At the r2SCAN meta-GGA level, Zr2Pd3GaSb (R3m) shows a volume of the conventional unit cell (hexagonal axes, Z = 3) of 394.2 Å³.
According to GGA-PBEsol, Sr8BiSb3O2 (Amm2) has a volume of the conventional unit cell (Z = 2) of 845.4 Å³.
At the PET-OMAD-S (machine-learned potential) level, Ga3Al2N5 (I-4m2) shows a volume of the conventional unit cell of 220.5 Å³, a number of atoms in the cell of 20 and a volume per atom of 11.02 Å³.
At the GGA-PBE level, Ta2NbC3 (I4/mmm) shows a volume of the conventional unit cell (Z = 2) of 134.6 Å³ and a volume per atom of 11.22 Å³.
According to r2SCAN+rVV10, Mn2P2S3Se3 (R3) has a volume of the conventional unit cell (hexagonal axes, 30 atoms) of 654.9 Å³.
At the PW91 level, TlAlO2 (Fd-3m) shows a volume of the conventional unit cell (Z = 8) of 530.9 Å³.
According to GGA-PBEsol, SiC (Cm) has a volume of the conventional unit cell (24 atoms) of 268.7 Å³.
According to MS-PBEl, WNi2 (I4/mmm) has a volume of the conventional unit cell of 72.77 Å³ and a number of formula units Z of 2.